First-principles data

1. rhombohedral AlNa4Sc3Te8 (space group R-3m, #166): r²SCAN+rVV10 electric field gradient Vzz at Sc 0.50 ×10²¹ V/m², η of the EFG at Sc 0.10, magnitude of CQ(Sc) 2.64 MHz, highest Sc NQR frequency 0.565 MHz, electric field gradient Vzz at Al -0.37 ×10²¹ V/m², η of the EFG at Al 0.00
2. tetragonal BaLa2O5Zn (space group I4/mcm, #140), hydrogen interstitial, at the allowed chemical potentials that minimize its formation energy: r²SCAN with HSE06 band edges defect formation energy with EF halfway between the VBM and CBM 0.82 eV
3. monoclinic Cs2PbS4Zn2 (space group C2/m, #12): r²SCAN + spin-orbit coupling r2SCAN+SOC band gap 1.68 eV
4. orthorhombic Pt2ScSi (space group Cmcm, #63): r²SCAN + spin-orbit coupling (remark: The undoped crystal's own electrons and holes change the coefficient by 10 μV/K or more up to 10²¹ per cm³ at 300 K, up to 10²¹ at 600 K and up to 10²¹ at 900 K, and the second set's often at heavier doping and lower temperature too. Those values hang on the overlap, and on giving electrons and holes the same relaxation time) thermopower S (undoped, a direction, 300 K) 5 uV/K, thermopower S (undoped, a direction, 600 K) 8 uV/K, thermopower S (undoped, a direction, 900 K) 9 uV/K, intrinsic Sbb(300 K) 7 uV/K, intrinsic Sbb(600 K) 16 uV/K, intrinsic Sbb(900 K) 23 uV/K
5. triclinic AsBa2KO12Rb2W2 (space group P-1, #2): r²SCAN0 ΔEf -2.4 eV per atom
6. NbV2Ga (space group P4/mmm): r²SCAN ρ × λ (worst axis) 40.2 ×10⁻¹⁶ Ω m²
7. orthorhombic Mo2NdO7 (space group Cmcm, #63): r²SCAN+rVV10, harmonic minimum optical phonon frequency at q = 0 (r2SCAN, imaginary given as negative) -34 1/cm, max. phonon frequency at q = 0 (r2SCAN, without NAC) 1055 1/cm, min. cell-doubling phonon freq. (r2SCAN, imaginary as negative) -52 1/cm, frequency of the most unstable phonon mode from r2SCAN (negative, or 0 if all modes are stable) -52 1/cm, highest frequency in the r²SCAN phonon dispersion 1055 1/cm
8. tetragonal tungsten bronze CeK2O15Ta5: r²SCAN+U me* (DOS) 2.4 m0, effective density of states for electrons at room temperature 9.6e+19 cm⁻³, gap to the next-higher conduction band in the same spin channel 0.00 eV, energy separation to the opposite-spin conduction band minimum 0.01 eV, effective hole mass 47 m0, effective hole mass for density of states calculations 12 m0
9. Sc3Pt3Al2 (space group P63/mcm): r²SCAN Sc-3d N(EF) per eV per Sc atom 0.81, Pt-5d N(EF) per eV per Pt atom 0.18, Al-3p N(EF) per eV per Al atom 0.50
10. Zr3Ru4Al (space group Pmmm): r²SCAN lightness in the CIE L*a*b* color space 75, redness (a*) 1, b* value -1, C*ab 2
11. orthorhombic Cu2S3Si (space group Cmc2_1, #36), conduction electrons: r²SCAN + spin-orbit coupling Seebeck coefficient at room temperature and a carrier concentration of 1e+18 cm⁻³ -547 uV/K, Seebeck coefficient at room temperature and a carrier concentration of 1e+19 cm⁻³ -351 uV/K, Seebeck coefficient at room temperature and a carrier concentration of 1e+20 cm⁻³ -169 uV/K, Seebeck coefficient at room temperature and a carrier concentration of 1e+21 cm⁻³ -51 uV/K
12. triclinic MgO10V5 (space group P1, #1): r²SCAN+U average QTAIM atomic volume of Mg 4.7 Å3, average QTAIM atomic volume of V 7.5 Å3, average QTAIM atomic volume of O 13.4 Å3
13. La2O2(CO3) (space group C2/c): r²SCAN cell volume per atom 14 Å^3/atom
14. orthorhombic MoO8PaY2 (space group Cmmm, #65): r²SCAN electron effective mass along c 14 m0, electron effective mass me* along the a direction 16 m0, effective electron mass in the b direction 19 m0
15. hexagonal perovskite rubidium nickel trichloride, 300 K: r²SCAN+U median group velocity vg of the heat carriers in the most thermally resistive direction 1.5 km/s, median phonon lifetime (heat-carrying modes, minimum-κ direction) 3.0 ps
16. tetragonal ErSbZr (space group I4/mmm, #139), (110) face, Zr termination above ErSb and, on the other side, ErSb termination above Zr: r²SCAN average surface energy 1.24 J m⁻², azimuthally averaged mean surface stress (tensile > 0) 1.1 N/m